Simulation summary

crystal & space group & method & remark & magnetic moment [μB per formula unit] \\
\hline
tetragonal Ba₂Sr₄PbFe₄O₁₀Cl₆ & P4/mmm, No. 123 & r2SCAN+U & - & 0.00 \\
USbS & I4/mmm & PBEsol+SOC & other calculations of this phase find no net moment & 2.05 \\
hexagonal Pm₂Zn₆Si₃ & P6̄2m, No. 189 & r2SCAN meta-GGA & 4f moments left out & 0.00 \\
orthorhombic Ni₂Fe₃AlO₈ & Imma, No. 74 & r2SCAN+U & - & 0.00 \\
orthorhombic CoNiCu & Imm2, No. 44 & r2SCAN meta-GGA & another spin order may be lower & 2.59 \\
TlPrHgTe3 & Pnma & r2SCAN+rVV10 & 4f moments left out & 0.00 \\
Sc3FeC4 & Immm & r2SCAN meta-GGA & - & 0.00 \\
tetragonal Mn₂Fe₃PdNi₄ & P4mm, No. 99 & DFT (PBE) & another spin order may be lower & 18.40 \\
orthorhombic Ti₂Ni₂Si₃ & Cmcm, No. 63 & r2SCAN meta-GGA & - & 0.00 \\
tetragonal Ir₂MnAl & I4/mmm, No. 139 & r2SCAN meta-GGA & - & 4.02 \\
rhombohedral LuNiF₆ & R3̄, No. 148 & PBEsol+SOC & another spin order may be lower & 1.01 \\
delafossite silver chromite & R3̄m, No. 166 & DFT (PBE) & - & 0.00 \\
FeCo2Ni & P2/m & DFT (PBEsol) & another spin order may be lower & 6.37 \\
CsCo2NbO6 & Pmn21 & r2SCAN meta-GGA & - & 0.00 \\
triclinic CuSeO₄·5H₂O & P1̄, No. 2 & r2SCAN+U+rVV10 & - & 1.00 \\
rhombohedral Gd₂PtBr₂ & R3̄m, No. 166 & r2SCAN+rVV10 & - & 15.33 \\
hexagonal AlRhO₃ & P6₃/mmc, No. 194 & r2SCAN meta-GGA & - & 0.00 \\
trigonal PbBiTeI₃ & P3m1, No. 156 & vdW-DF3-opt2 & - & 0.00 \\
monoclinic NiCrF₅ & C2/c, No. 15 & r2SCAN+U & - & 0.00 \\
monoclinic Sr₃La₂Sb₄ & Pc, No. 7 & HSE06 hybrid DFT & - & 0.00 \\
tetragonal Ca₃Fe₂O₅Cl₂ & I4/mmm, No. 139 & DFT (PBEsol) & other calculations of this phase find no net moment & 6.38 \\
tetragonal Ni₃Fe & P4/mmm, No. 123 & HSE12s & - & 5.82 \\
monoclinic K₄PdPtAs₂ & C2/m, No. 12 & r2SCAN+rVV10 & - & 1.0 \\
tetragonal yttrium chromate(V) (YCrO₄) & I4₁/amd, No. 141 & rev-vdW-DF2 & - & 1.00 \\
tetragonal MgCrRh₂ & P4/mmm, No. 123 & r2SCAN+SOC & other calculations of this phase find no net moment & 2.55 \\
cubic Mg₃CdTe₄ & P4̄3m, No. 215 & r2SCAN+rVV10 & - & 0.00 \\
cubic MnIr₃ & Pm3̄m, No. 221 & r2SCAN meta-GGA & other calculations of this phase find no net moment & 2.27 \\
B4AsP3 & Pmn21 & r2SCAN meta-GGA & - & 0.00 \\
hexagonal Y₆PdSb₂ & P6̄2m, No. 189 & r2SCAN+rVV10 & - & 4.44 \\
Ca4V2O9 & P-3c1 & r2SCAN meta-GGA & - & 0.00 \\
orthorhombic Th₂Pd₂Sn & Cmmm, No. 65 & r2SCAN meta-GGA & - & 0.00 \\
Mg2Tl & Pnma & r2SCAN meta-GGA & - & 0.00 \\